CaHfRh in P4/nmm | r2SCAN (remark: metallic, and in good metals electrons carry most of the heat) | B/G: 3.37 | longitudinal elastic wave velocity (v_l): 3.48 km s⁻¹ | S-wave velocity V_S: 1.61 km s⁻¹ | Debye velocity: 1.81 km s⁻¹ | T_D: 186 K | minimum lattice thermal conductivity: 0.44 W/(m·K)
SrCo2O4 in Pmmn | r2SCAN+U | B/G: 2.19 | longitudinal elastic wave velocity (v_l): 6.72 km s⁻¹ | S-wave velocity V_S: 3.58 km s⁻¹ | Debye velocity: 4.00 km s⁻¹ | T_D: 527 K | minimum lattice thermal conductivity: 1.5 W/(m·K)